Simulation summary

Formula  Space group  Case  Method  Result
YNbO4  P2/c  (010) surface, 5.4 Å film  LDA  surface ionisation energy 7.09 eV
C9H9Br2CuN2  #12  -  r2SCAN+rVV10  shortest H–C distance 1.08 Å; shortest N–C distance 1.31 Å; shortest Cu–Br distance 2.44 Å